Calculated properties

When the magnesium cadmium mercury oxide Mg2Cd3Hg3O8 (#6) is calculated with SevenNet-l3i5 (machine-learned potential), the unit cell volume is 261.1 Å³ and the number of formula units Z is 1. When GaAlLi2K4P4 (#23) is calculated with DFT-PBEsol, the unit cell volume is 542.3 Å³, the number of atoms in the cell is 24 and the volume per atom is 22.60 Å³.